compound & space group & theory & result \\
\hline
Pb3Zn3TeS2Se3 & P31m & PBE & volume of the unit cell 362.6 Å³; number of formula units Z 1 \\
rhombohedral Rb6K2Na3InAl4F24 & R3m & r²SCAN & unit cell volume (hexagonal axes) 1756 Å³; number of formula units Z 3 \\
La4Pd3Bi8 & P-4m2 & r2SCAN+rVV10 & volume of the conventional unit cell (Z = 1) 428.0 Å³ \\
AgSn3Te4 & Pm-3m & r2SCAN+rVV10 & cell volume V 236.2 Å³; number of atoms in the cell 8; volume per atom 29.53 Å³ \\
rhombohedral In2Al3AsBi4 & R3m & r2SCAN+SOC & cell volume (hexagonal axes) 982.4 Å³; number of atoms in the cell 30 \\
ScPt2In & P4/mmm & r2SCAN+SOC & unit cell volume (4 atoms) 70.43 Å³ \\
orthorhombic HfWO5 & Pmma & r²SCAN & volume of the unit cell 175.7 Å³; number of formula units Z 2 \\
monoclinic NbVMo4 & P2_1/m & HSE06 & unit-cell volume (Z = 2) 183.7 Å³ \\
cubic Li4HF3 & Pm-3m & LDA & cell volume V 61.14 Å³; number of atoms in the cell 8; volume per atom 7.643 Å³ \\
brookite (TiO2) & - & N12 & cell volume (24 atoms) 253.4 Å³; volume per atom 10.56 Å³ \\
rhombohedral KAgF6 & R-3m & LDA & volume of the conventional unit cell (hexagonal axes, 24 atoms) 313.8 Å³ \\
Y4Bi3Sb & Pm-3m & MACE-MPA-0 (machine-learned potential) & volume of the conventional unit cell (8 atoms) 252.0 Å³ \\